When MgAs2O6 in P-31m is calculated with PBEsol+D3(BJ) (remark: doubtful: it includes the strain energy of another functional's geometry), the ΔH_f is -1.71 eV/atom.
When AuAlSeS in P-1 is calculated with WC (remark: doubtful: it includes the strain energy of another functional's geometry), the ΔH_f is -0.59 eV/atom.
When a random substitutional alloy of (YxIn1−x)2O3 (x = 0.625) in Ia-3 is calculated with r2SCAN, the ΔH_f is -3.08 eV/atom.
We ran PBEsol on Ca2RuPdZn in Imm2 and found that its ΔH_f is -0.25 eV/atom.